DFT results

Formula & Theory & Unit cell volume [Å³] & Number of atoms in the cell \\
\hline
anti-Ruddlesden-Popper Ca$_{4}$P$_{2}$O & PET-OMAD-S (machine-learned potential) & 295.0 & 14 \\